First-principles data

## TlPbCu₂F₈ in #82
r²SCAN results
net magnetic moment: 0.08 μB per atom

## ScB₃S₆ in #14
r2SCAN+rVV10 results
net magnetic moment: 0.00 μB per atom

## Fe2AlSn in P6/mmm
r²SCAN results
remark: the magnetic order is undecided
net magnetic moment: 0.53 μB per atom

## PuNTe in #129, +3% biaxial strain parallel to (001)
HSE12 results
net magnetic moment: 1.15 μB per atom

## Y₂Fe₃Ru in #166
GGA-PBEsol results
net magnetic moment: 0.88 μB per atom

## Ni₃MoO₆ in #146
r2SCAN+U results
net magnetic moment: 0.00 μB per atom

## TaRu2 in Pnma
r²SCAN results
net magnetic moment: 0.00 μB per atom

## Li12Mo5O20(AsO4) in P1
r²SCAN results
remark: the magnetic order is undecided
net magnetic moment: 0.02 μB per atom